At the PBEsol level, rhombohedral Mg<sub>2</sub>Cd<sub>2</sub>HgTe<sub>5</sub> [R3m] shows a unit cell volume (hexagonal axes, 30 atoms) of 1017 Å³.
According to r²SCAN+D3(BJ), As2SeSBr2 [Pm] has a unit cell volume (Z = 1) of 156.4 Å³ and a volume per atom of 26.07 Å³.
According to r2SCAN, L10 PtFe (remark: not the ground state) has a cell volume (2 atoms) of 27.89 Å³ and a volume per atom of 13.94 Å³.
According to HSE12s, trigonal Nb<sub>2</sub>W<sub>3</sub>Mo<sub>4</sub> [P-3m1] has a volume of the unit cell of 143.3 Å³ and a number of atoms in the cell of 9.
According to PET-OMat-S (machine-learned potential), orthorhombic MoRu<sub>3</sub> [Pmm2] has a cell volume (4 atoms) of 56.96 Å³.
At the LDA level, monoclinic TaVO<sub>5</sub> [Pm] shows a cell volume V (Z = 1) of 81.87 Å³.
According to PBEsol+D3(BJ)-ATM, trigonal Hf<sub>3</sub>Si<sub>2</sub>N [P-3m1] has a conventional cell volume of 93.06 Å³ and a number of formula units Z of 1.
At the r2SCAN level, tetragonal CaGdSb [I4/mmm] shows a unit-cell volume (12 atoms) of 369.0 Å³ and a volume per atom of 30.75 Å³.
At the r²SCAN+rVV10 level, tetragonal MnCu<sub>8</sub> [I4/mmm] (remark: not the ground state) shows a cell volume of 210.4 Å³ and a number of formula units Z of 2.
According to r²SCAN+U, monoclinic LaCo<sub>2</sub>AlO<sub>5</sub> [Cc] has a conventional cell volume (108 atoms) of 1158 Å³.
According to BEEF-vdW, monoclinic PdAu<sub>4</sub>Sn [C2/m] has a unit-cell volume (12 atoms) of 227.8 Å³.
At the PBE level, rhombohedral PbLa<sub>2</sub>TiO<sub>6</sub> [R-3] shows a volume of the conventional unit cell (hexagonal axes, Z = 3) of 461.7 Å³ and a volume per atom of 15.39 Å³.